(011̄1)-oriented Ba₃O₉Sc₂W surface (P3̄m1), terminated by Sc₂WO₆ over O, from the bulk band edges / DFT-r2SCAN / surface electron affinity: 3.07 eV
CaMg3(CO3)4 (R32), (11-23) surface, ending in O (out of 3 O) over half a plane of Mg, C, 2 O, half a plane of O, O, half a plane of C, Mg, 3 O, half a plane of O and C, from the bulk band edges / DFT-HSE06 / surface electron affinity: 0.95 eV
(101̄1)-oriented Ir₂P₂Sr surface (P3₂21), terminated by half a plane of Ir over P, Ir and P, from the bulk band edges / DFT-HSE06 / surface electron affinity: 3.68 eV
(101̄4)-oriented MgO₃Pd surface (R3c), terminated by half a plane of O over O and Pd, from the bulk band edges / DFT-r2SCAN / surface electron affinity: 5.98 eV
(110)-oriented Cu₂HgSSe₃Si surface (Cm), terminated by half a plane of Hg over Se, from the bulk band edges / DFT-r2SCAN / surface electron affinity: 4.38 eV
geikielite (magnesium titanium trioxide), (0001)-oriented surface, terminated by Mg over 3 O, from the bulk band edges / DFT-r2SCAN / surface electron affinity: 2.00 eV
(101)-oriented BeHgTe₂ surface (I4̄2d), terminated by half a plane of Te over Hg, from the bulk band edges / DFT-HSE06 / surface electron affinity: 3.80 eV
YAlO3 (Pnma), (110) surface, ending in O over half a plane of O and Y, from the bulk band edges / DFT-HSE06 / surface electron affinity: 0.36 eV
(100)-oriented Cd₃Hg₂Te₅ surface (Imm2), 9.2 Å thick film / DFT-PBEsol / surface electron affinity: 4.05 eV
Pb5STe4 (R-3m), (11-20) surface, 9.0 Å film / DFT-PBEsol / surface electron affinity: 3.87 eV
(010)-oriented lutetium orthothiophosphate surface (P2₁/c), terminated by half a plane of S over half a plane of S, Lu, PS, 2 S, PS, Lu, 2 S, 2 S and Lu, from the bulk band edges / r2SCAN+rVV10 / surface electron affinity: 4.39 eV
(010)-oriented barium trisulfide surface (P2₁2₁2), terminated by half a plane of S over S, from the bulk band edges / DFT-HSE06 / surface electron affinity: 4.27 eV
(001)-oriented Cu₄Gd₄Rb₂S₉ surface (C2/m), terminated by S over Gd, from the bulk band edges / DFT-HSE06 / surface electron affinity: 3.77 eV
(001)-oriented ErFS surface (P4/nmm), terminated by S over Er, from the bulk band edges / DFT-r2SCAN (remark: 4f levels left out) / surface electron affinity: 5.18 eV
(401̄)-oriented Cr₂NiSe₄ surface (C2/m), terminated by Se over Cr, Se and Ni, from the bulk band edges / DFT-r2SCAN / surface electron affinity: 5.44 eV
(110)-oriented Ge₃O₈Zn₂ surface (P4₃32), terminated by half a plane of Ge₄O₄ over 2 O, from the bulk band edges / DFT-r2SCAN / surface electron affinity: 4.33 eV